Calculated properties

crystal	space group	case	theory	result
Bi2Ta3Te5	I-43m	temperature: 600, bands: hse06, carriers: holes, doping: 19	AMSET without the carriers' screening of phonons (r2SCAN's bands fitted to HSE06's, with spin-orbit coupling)	p-type carrier mobility at 600 K computed with AMSET 124 cm² V⁻¹ s⁻¹; AMSET-calculated p-type mobility at 600 K along the axis with the second-highest mobility 124 cm² V⁻¹ s⁻¹; polar optical phonon (POP) fraction of intrinsic hole scattering at 600 K 91 %; inverse hole lifetime due to polar phonons in the impurity-free crystal at 600 K 13.2 per ps; AMSET-calculated mobility at 600 K for a hole concentration of 10¹⁹ cm⁻³ 90 cm² V⁻¹ s⁻¹; electrical conductivity σ computed with AMSET for 10¹⁹ cm⁻³ hole doping at 600 K 145 S/cm
CdZn2O3	Cc	-	AMSET without the carriers' screening of phonons (r2SCAN's bands fitted to HSE06's, with spin-orbit coupling)	p-type carrier mobility at 600 K computed with AMSET 3 cm² V⁻¹ s⁻¹; (S²σ)_max for hole doping (AMSET, T = 600 K) 12.5 μW/(cm K²); thermoelectric power from AMSET for 10¹⁹ holes/cm³ at 600 K 541 μV K⁻¹; peak p-type ZT at 600 K with an assumed lattice thermal conductivity 0.52; AMSET-calculated p-type mobility at 600 K along the axis with the second-highest mobility 3 cm² V⁻¹ s⁻¹; inverse hole lifetime due to polar phonons in the impurity-free crystal at 600 K 240.1 per ps